First-principles data

Task: estimate the DFT-r2SCAN result for the (10-1) surface of AgHgPS4 (space group Pc) (ending in S over AgHgP, from the bulk band edges).
Answer: surface electron affinity 4.62 eV

Task: estimate the DFT-HSE06 result for LaN3O3SrTa2 (space group P1, triclinic).
Answer: formation energy -2.24 eV per atom